Computed values

Q: What does DFT (r2SCAN) give for the Lu-Pd-Ga compound LuPdGa₂ [Cmcm, orthorhombic]?
A: The formation energy is -0.82 eV atom⁻¹.